First-principles data

We ran DFT (r2SCAN) on AgSnO(PO4) (space group C2/c) and found that its mean Bader charge (Ag) is 0.73 e, its mean Bader charge (Sn) is 2.69 e, its mean Bader charge (P) is 3.88 e and its mean Bader charge (O) is -1.46 e.
We ran DFT (r2SCAN) on HfZrMn4 (space group P6_3mc, #186) and found that its bulk modulus is 88 GPa.
When fcc Pt(100)/orthorhombic Bi2GeO5(100), fit 2 is calculated with r²SCAN+rVV10 (remark: this method failed a lab check: work of separation), the work of separation is 1.60 J/m².
We ran DFT (r2SCAN) on V2Fe5SiB2 (space group P4/mbm) and found that its nearest neighbours (Fe–B) is 1.99 Å, its nearest neighbours (Fe–Si) is 2.33 Å and its nearest neighbours (V–B) is 2.38 Å.
We ran r²SCAN+rVV10 on RbTlIBr (space group P4/mmm, #123) and found that its hole mass (in the ab plane) is 1.0 m_e and its hole mass (along c) is 0.24 m_e.
When ZrSiS (space group P4/nmm, #129) is calculated with DFT (r2SCAN), the phonon energy below which half of the resistivity at 77 K lies is 24 meV.
When Sr2MgPt3Al4 (space group P-4m2, #115) is calculated with DFT (r2SCAN), the mean Bader basin volume (Sr) is 18.2 Å³, the mean Bader basin volume (Mg) is 7.0 Å³, the mean Bader basin volume (Pt) is 37.1 Å³ and the mean Bader basin volume (Al) is 12.6 Å³.
When Sr2Pd3Ga2 (space group C2/m, #12) is calculated with DFT (r2SCAN), the states at the Fermi level per eV per atom of its element (Sr 4d) is 0.37, the states at the Fermi level per eV per atom of its element (Pd 4d) is 0.18, the states at the Fermi level per eV per atom of its element (Ga 4s) is 0.056 and the states at the Fermi level per eV per atom of its element (Ga 4p) is 0.64.
We ran DFT (r2SCAN) on Tb3Ru4Al12 (space group P6_3/mmc, #194) (remark: 4f levels left out) and found that its computed band gap is 0.00 eV.
We ran r²SCAN+rVV10 on Y3MgC3 (space group Pmma, #51) and found that its nearest neighbours (C–C) is 1.32 Å, its nearest neighbours (Mg–C) is 2.24 Å and its nearest neighbours (Y–C) is 2.34 Å.
We ran DFT (PBEsol) on Mg3NiPd12B2 (space group R3m, #160) and found that its shear modulus is 58 GPa and its Young's modulus is 157 GPa.
We ran r²SCAN+U on Cu(HSeO3)2 (space group P21/c) and found that its field gradient Vzz (Cu) is -15.4 ×10²¹ V/m², its field gradient's asymmetry (Cu) is 0.05, its quadrupole coupling size (Cu) is 82.2 MHz, its highest NQR line (Cu) is 41.1 MHz, its field gradient Vzz (H) is 2.83 ×10²¹ V/m² and its field gradient's asymmetry (H) is 0.15.
When MgZn2-type ScRe2 is calculated with DFT (r2SCAN), the shear modulus is 78.4 GPa, the Young's modulus is 212 GPa, the Poisson ratio is 0.35, the density is 13.5 g/cm³, the hydrostatic bulk modulus is 239 GPa and the universal anisotropy index is 0.22.
When CuTh2(PO4)3 (space group C2/c, #15) is calculated with DFT (r2SCAN), the mean phonon frequency (Cu) is 156 cm-1, the mean phonon frequency (Th) is 124 cm-1, the mean phonon frequency (P) is 649 cm-1 and the mean phonon frequency (O) is 492 cm-1.
When TaAu (space group P4/nmm) is calculated with DFT (r2SCAN), the interband ε2 (0.5 eV) is 32, the interband ε2 (0.75 eV) is 23, the interband ε2 (1 eV) is 21, the interband ε2 (1.25 eV) is 19, the interband ε2 (1.5 eV) is 19 and the interband ε2 (2 eV) is 25.
When amorphous In0.8Y0.2O1.5 on top of GaN is calculated with r²SCAN with hybrid band edges (remark: a learned potential made the glass; this method failed a lab check: barrier for electrons), the electron barrier is -1.421 eV.